Cu₄Y₃ (space group #148) | r2SCAN | magnetization M 0.00 μ_B/atom
Ba4TeI4 (space group C2/m) | r2SCAN+rVV10 | Ba 5p orbital occupancy per atom 6.0 | occupied Ba 5p band centre relative to E_F -15.21 eV | Te 5s orbital occupancy per atom 1.8 | occupied Te 5s band centre relative to E_F -11.90 eV | Te 5p orbital occupancy per atom 5.4 | occupied Te 5p band centre relative to E_F -3.67 eV
K2O (space group P63/mmc) | r2SCAN | ΔE_f -1.05 eV per atom [experiment: K2O (Fm-3m): formation enthalpy = -361.5 kJ/mol (298 K)]
NaLi2Se8S (space group Imm2) | r2SCAN+D3(BJ)-ATM | V/N 23.4 Å3/atom